DFT results

K₉Fe₂O₇ (P2₁3, No. 198) was studied in r2SCAN+U shifted to the HSE06 gap, where its direct absorption onset at α = 10 μm⁻¹ equals 4.55 eV, its direct absorption coefficient at 589 nm equals 0.00 per μm and its ideal solar cell efficiency η (thickness L = 0.5 μm, direct absorption) equals 1.0 %.

LiYRuH₆ (F4̄3m, No. 216) was studied in r2SCAN shifted to the HSE06 gap, where its direct absorption onset at α = 10 μm⁻¹ equals 5.63 eV, its direct absorption coefficient at 589 nm equals 0.00 per μm and its ideal solar cell efficiency η (thickness L = 0.5 μm, direct absorption) equals 0.0 %.

Ca₂AgO₃ (C2/m, No. 12) was studied in r2SCAN shifted to the HSE06 gap, where its direct absorption onset at α = 10 μm⁻¹ equals 1.53 eV and its ideal solar cell efficiency η (thickness L = 0.5 μm, direct absorption) equals 28.1 %.

Within r2SCAN+rVV10 shifted to the HSE06 gap, C₁₈H₃₂N₈O₆PtS₄ (P1̄, No. 2) is found to have a direct absorption onset at α = 10 μm⁻¹ of 2.00 eV and an ideal solar cell efficiency η (thickness L = 0.5 μm, direct absorption) of 18.9 %.

Cs₂RbAsCl₆ (Fm3̄m, No. 225) was studied in r2SCAN+rVV10 shifted to the HSE06 gap, where its direct absorption onset at α = 10 μm⁻¹ equals 4.44 eV, its direct absorption coefficient at 589 nm equals 0.00 per μm and its ideal solar cell efficiency η (thickness L = 0.5 μm, direct absorption) equals 0.0 %.

Cs₂PbCdF₆ (Fm3̄m, No. 225) was studied in r2SCAN shifted to the HSE06 gap + SOC, where its direct absorption onset at α = 10 μm⁻¹ equals 5.61 eV, its direct absorption coefficient at 589 nm equals 0.00 per μm and its ideal solar cell efficiency η (thickness L = 0.5 μm, direct absorption) equals 0.0 %.

fluorite-type radium fluoride was studied in r2SCAN shifted to the HSE06 gap + SOC, where its direct absorption onset at α = 10 μm⁻¹ equals 8.65 eV, its direct absorption coefficient at 589 nm equals 0.00 per μm and its ideal solar cell efficiency η (thickness L = 0.5 μm, direct absorption) equals 0.0 %.

Within r2SCAN shifted to the HSE06 gap, Ba₂PdHfO₆ (Fm3̄m, No. 225) is found to have a direct absorption onset at α = 10 μm⁻¹ of 3.39 eV, a direct absorption coefficient at 589 nm of 0.00 per μm and an ideal solar cell efficiency η (thickness L = 0.5 μm, direct absorption) of 4.8 %.

Within r2SCAN shifted to the HSE06 gap, Sr2TcO3N (Cmcm) is found to have a direct absorption onset at α = 10 μm⁻¹ of 1.26 eV and an ideal solar cell efficiency η (thickness L = 0.5 μm, direct absorption) of 28.0 %.

Within r2SCAN shifted to the HSE06 gap, LiTl₂GaF₆ (Fm3̄m, No. 225) is found to have a direct absorption onset at α = 10 μm⁻¹ of 5.48 eV, a direct absorption coefficient at 589 nm of 0.00 per μm and an ideal solar cell efficiency η (thickness L = 0.5 μm, direct absorption) of 0.0 %.

Within r2SCAN shifted to the HSE06 gap, OsCd₂H₆ (Fm3̄m, No. 225) is found to have a direct absorption onset at α = 10 μm⁻¹ of 4.09 eV, a direct absorption coefficient at 589 nm of 0.00 per μm and an ideal solar cell efficiency η (thickness L = 0.5 μm, direct absorption) of 0.0 %.

K₂NpTiO₆ (Fm3̄m, No. 225) was studied in r2SCAN shifted to the HSE06 gap, where its direct absorption onset at α = 10 μm⁻¹ equals 3.78 eV, its direct absorption coefficient at 589 nm equals 0.00 per μm and its ideal solar cell efficiency η (thickness L = 0.5 μm, direct absorption) equals 0.6 %.

double perovskite Ba₂YSbO₆ was studied in r2SCAN shifted to the HSE06 gap, where its direct absorption onset at α = 10 μm⁻¹ equals 6.76 eV, its direct absorption coefficient at 589 nm equals 0.00 per μm and its ideal solar cell efficiency η (thickness L = 0.5 μm, direct absorption) equals 0.0 %.

Within r2SCAN+rVV10 shifted to the HSE06 gap, Fr₂KSbI₆ (Fm3̄m, No. 225) is found to have a direct absorption onset at α = 10 μm⁻¹ of 3.18 eV, a direct absorption coefficient at 589 nm of 0.00 per μm and an ideal solar cell efficiency η (thickness L = 0.5 μm, direct absorption) of 4.7 %.

Within r2SCAN shifted to the HSE06 gap, CuPdF₅ (Immm, No. 71) is found to have a direct absorption onset at α = 10 μm⁻¹ of 1.75 eV and an ideal solar cell efficiency η (thickness L = 0.5 μm, direct absorption) of 21.3 %.

Within r2SCAN shifted to the HSE06 gap + SOC, Fr₂NaScF₆ (Fm3̄m, No. 225) is found to have a direct absorption onset at α = 10 μm⁻¹ of 8.57 eV, a direct absorption coefficient at 589 nm of 0.00 per μm and an ideal solar cell efficiency η (thickness L = 0.5 μm, direct absorption) of 0.0 %.

Within r2SCAN shifted to the HSE06 gap, strontium scandate (SrSc₂O₄) (Fd3̄m, No. 227) is found to have a direct absorption onset at α = 10 μm⁻¹ of 6.02 eV, a direct absorption coefficient at 589 nm of 0.00 per μm and an ideal solar cell efficiency η (thickness L = 0.5 μm, direct absorption) of 0.0 %.

Cs₂TlYF₆ (Fm3̄m, No. 225) was studied in r2SCAN shifted to the HSE06 gap, where its direct absorption onset at α = 10 μm⁻¹ equals 6.30 eV, its direct absorption coefficient at 589 nm equals 0.00 per μm and its ideal solar cell efficiency η (thickness L = 0.5 μm, direct absorption) equals 0.0 %.